DFT (r2SCAN) run on Sr5ZnGa4 (space group P4/mmm) finished: elastic stiffness C11 = 52.1 GPa, elastic stiffness C12 = 21.2 GPa, elastic stiffness C13 = 23.8 GPa, elastic stiffness C33 = 50.0 GPa, elastic stiffness C44 = 31.2 GPa, elastic stiffness C66 = 31.4 GPa
DFT (r2SCAN) run on Ti2Ga2Al (space group P4/m) finished: elastic stiffness C11 = 214 GPa, elastic stiffness C12 = 63.8 GPa, elastic stiffness C13 = 80.0 GPa, elastic stiffness C33 = 203 GPa, elastic stiffness C44 = 110 GPa, elastic stiffness C66 = 71.8 GPa
DFT (r2SCAN) run on HoWO4Cl (space group C2/m, #12) finished: elastic stiffness C11 = 160 GPa, elastic stiffness C12 = 45.1 GPa, elastic stiffness C13 = 69.8 GPa, elastic stiffness C22 = 169 GPa, elastic stiffness C23 = 27.3 GPa, elastic stiffness C33 = 125 GPa
r²SCAN+rVV10 run on Zn(N3)2 (space group P21/c) finished: elastic stiffness C46 = 0.9 GPa
DFT (r2SCAN) run on Ag3MnS4 (space group I-42m, #121) finished: elastic stiffness C11 = 75.3 GPa, elastic stiffness C12 = 59.5 GPa, elastic stiffness C13 = 57.1 GPa, elastic stiffness C33 = 62.8 GPa, elastic stiffness C44 = 10.5 GPa, elastic stiffness C66 = 12.6 GPa
r²SCAN+rVV10 run on Hg3Se2Br2 (space group C2/m, #12) finished: elastic stiffness C44 = 13.2 GPa, elastic stiffness C55 = 11.7 GPa, elastic stiffness C66 = 10.8 GPa, elastic stiffness C15 = 0.0 GPa, elastic stiffness C25 = 0.7 GPa, elastic stiffness C35 = 1.3 GPa
DFT (r2SCAN) run on Co3Ir (space group Pmm2, #25) finished: elastic stiffness C44 = 66.4 GPa, elastic stiffness C55 = 121 GPa, elastic stiffness C66 = 118 GPa
DFT (r2SCAN) run on Cu3Ga2Cr12Se24 (space group I-4m2, #119) finished: elastic stiffness C11 = 111 GPa, elastic stiffness C12 = 46.1 GPa, elastic stiffness C13 = 51.9 GPa, elastic stiffness C33 = 105 GPa, elastic stiffness C44 = 30.3 GPa, elastic stiffness C66 = 26.4 GPa
r²SCAN+U run on Ce2NCl3 (space group Ibam, #72) finished: elastic stiffness C44 = 0.9 GPa, elastic stiffness C55 = 5.4 GPa, elastic stiffness C66 = 31.2 GPa
DFT (r2SCAN) run on Sr5Al (space group P4/mmm, #123) finished: elastic stiffness C11 = 36.3 GPa, elastic stiffness C12 = 0.5 GPa, elastic stiffness C13 = 8.8 GPa, elastic stiffness C33 = 33.3 GPa, elastic stiffness C44 = 13.1 GPa, elastic stiffness C66 = 7.4 GPa
DFT (r2SCAN) run on KEuW2O8 (space group C2/c) finished: elastic stiffness C46 = -14.6 GPa
DFT (r2SCAN) run on stannite Cu2HgSnSe4 finished: elastic stiffness C11 = 77.6 GPa, elastic stiffness C12 = 51.3 GPa, elastic stiffness C13 = 51.5 GPa, elastic stiffness C33 = 76.3 GPa, elastic stiffness C44 = 29.9 GPa, elastic stiffness C66 = 31.4 GPa
DFT (r2SCAN) run on NbCoSn (space group F-43m, #216) finished: elastic stiffness C11 = 318 GPa, elastic stiffness C12 = 95.1 GPa, elastic stiffness C44 = 71.7 GPa
DFT (r2SCAN) run on Mg6CuIn2 (space group P-62m) finished: elastic stiffness C11 = 96.4 GPa, elastic stiffness C12 = 30.0 GPa, elastic stiffness C13 = 32.1 GPa, elastic stiffness C33 = 66.5 GPa, elastic stiffness C44 = 19.0 GPa
r²SCAN+rVV10 run on C14H8Se2 (space group P21/c) finished: elastic stiffness C44 = 9.3 GPa, elastic stiffness C55 = 3.9 GPa, elastic stiffness C66 = 8.6 GPa, elastic stiffness C15 = 6.5 GPa, elastic stiffness C25 = -0.8 GPa, elastic stiffness C35 = -1.4 GPa
r²SCAN+rVV10 run on ZnSb4(NH3)6S7 (space group P-1, #2) finished: elastic stiffness C11 = 36.0 GPa, elastic stiffness C12 = 14.7 GPa, elastic stiffness C13 = 14.1 GPa, elastic stiffness C22 = 36.3 GPa, elastic stiffness C23 = 10.7 GPa, elastic stiffness C33 = 30.2 GPa